Calculated properties

1. VWFe<sub>2</sub>Co<sub>8</sub> (No. 115): DFT-PBEsol (remark: doubtful) cell volume (Z = 2) 267.5 Å³
2. Cd<sub>3</sub>In (No. 221): hybrid DFT (HSE06) unit cell volume 92.60 Å³, number of formula units Z 1, volume per atom 23.15 Å³
3. Hf<sub>2</sub>ZrCo (No. 62): DFT (r2SCAN) unit cell volume (16 atoms) 313.8 Å³
4. Ta<sub>5</sub>NbS<sub>4</sub>O<sub>4</sub> (No. 6): DFT-PBEsol volume of the unit cell 227.9 Å³, number of atoms in the cell 14
5. Ti<sub>6</sub>WMoC<sub>4</sub> (No. 160): DFT-PBEsol volume of the conventional unit cell (hexagonal axes) 452.4 Å³, number of formula units Z 3
6. Ta<sub>2</sub>ReTe<sub>2</sub> (No. 139): r2SCAN+rVV10 volume of the conventional unit cell 218.0 Å³, number of atoms in the cell 10, volume per atom 21.80 Å³
7. RhCu<sub>5</sub> (No. 65): DFT-PBEsol conventional cell volume 141.1 Å³, number of atoms in the cell 12, volume per atom 11.76 Å³
8. AuPt2 (C2/m): DFT (r2SCAN) unit cell volume (12 atoms) 193.2 Å³
9. SnGe<sub>2</sub>SiO<sub>8</sub> (No. 10): DFT-PBEsol conventional cell volume (12 atoms) 116.2 Å³, volume per atom 9.685 Å³
10. Mg<sub>3</sub>W<sub>2</sub>Mo<sub>2</sub>N<sub>8</sub>H<sub>2</sub> (No. 164): r2SCAN+rVV10 conventional cell volume 155.2 Å³, number of formula units Z 1
11. Ge<sub>3</sub>Si<sub>7</sub> (No. 8): GFN1-xTB (tight binding) cell volume 452.5 Å³, number of formula units Z 2
12. Ca<sub>2</sub>Pt<sub>7</sub>Ga<sub>12</sub> (No. 174): DFT (r2SCAN) volume of the unit cell (Z = 1) 358.7 Å³
13. Mg<sub>2</sub>Zn<sub>3</sub>S<sub>4</sub>Se (No. 44): PET-OMAD-S (machine-learned potential) unit cell volume 422.6 Å³, number of formula units Z 2, volume per atom 21.13 Å³
14. L12 Ni3Pt (Pm-3m): EAM (force field) unit cell volume (Z = 1) 45.80 Å³
15. MgW<sub>2</sub> (No. 227): PW91 volume of the unit cell 440.7 Å³, number of formula units Z 8, volume per atom 18.36 Å³
16. Ba2Mg2Bi3 (C2/m): r2SCAN+rVV10 volume of the unit cell (28 atoms) 1001 Å³